Computed values

Calculations on La2SiO5 in C2/c with r2SCAN+SOC yield an average volume per atom of 16.3 Å³ per atom.